Calculated properties

r2SCAN+rVV10 gives monoclinic PdSe6Zr2 (C2/m) an average volume per atom of 23.8 Å3/atom. r2SCANh gives monoclinic Mo12O48Zn11Zr (C2) an average volume per atom of 10.9 Å3/atom. r2SCAN gives orthorhombic Ba3Si4 (Immm) an average volume per atom of 28.6 Å3/atom. PBEsol predicts that rhombohedral AlInO6SnSr (R3) has an average volume per atom of 14.4 Å3/atom. r2SCAN+rVV10 gives monoclinic GaITe (P2_1/c) an average volume per atom of 35.1 Å3/atom. MACE-MPA-0 (machine-learned potential) predicts that rhombohedral CdO7Zn6 (R3m) has an average volume per atom of 13.0 Å3/atom. r2SCAN gives hexagonal Sc6Te2W (P-62m) an average volume per atom of 23.0 Å3/atom. r2SCAN+U predicts that orthorhombic KO6UW (Imma) has an average volume per atom of 17.3 Å3/atom. r2SCAN+rVV10 predicts that orthorhombic BiCuSe2 (Pnma) has an average volume per atom of 24.6 Å3/atom. r2SCAN predicts that tetragonal ordered HgS0.5Te0.5 (I-42d) has an average volume per atom of 30.4 Å3/atom. r2SCAN+D3(BJ)-ATM gives BaSrN2Cl (P-1) an average volume per atom of 21.4 Å3/atom. r2SCAN predicts that tetragonal Pd3Pt4Sb (I4/mmm) has an average volume per atom of 15.7 Å3/atom.